First-principles data

InCaSb [No. 63]
functional: r2SCAN+rVV10
stiffness matrix element C44: 25.2 GPa
stiffness matrix element C55: 23.5 GPa
stiffness matrix element C66: 26.4 GPa

NiGaBO4 [Cmcm]
functional: r2SCAN+U
stiffness matrix element C11: 316 GPa
stiffness matrix element C12: 82.3 GPa
stiffness matrix element C13: 104 GPa
stiffness matrix element C22: 380 GPa
stiffness matrix element C23: 159 GPa
stiffness matrix element C33: 477 GPa

AuCuSe3S [No. 11]
functional: DFT (r2SCAN)
stiffness matrix element C11: 33.7 GPa
stiffness matrix element C12: 27.8 GPa
stiffness matrix element C13: 29.6 GPa
stiffness matrix element C22: 95.5 GPa
stiffness matrix element C23: 23.9 GPa
stiffness matrix element C33: 141 GPa

VIn2F6 [No. 14]
functional: r2SCAN+U
stiffness matrix element C11: 31.0 GPa
stiffness matrix element C12: 3.6 GPa
stiffness matrix element C13: 24.3 GPa
stiffness matrix element C22: 33.9 GPa
stiffness matrix element C23: 14.7 GPa
stiffness matrix element C33: 62.3 GPa